Simulation summary

Crystal	Space group	Method	Result
B2 TiRu	-	DFT-PBEsol	bulk resistivity at room temperature 5.1 μΩ-cm
WMo4N3	P-6m2, hexagonal	DFT-r2SCAN	cell volume per atom 11.5 Å³/atom
HoScO2Cl2	P21/c, monoclinic	r²SCAN+rVV10	E_f -3.42 eV per atom
NbO	P-6m2	DFT-PBE	net magnetic moment μ 0.00 μB per atom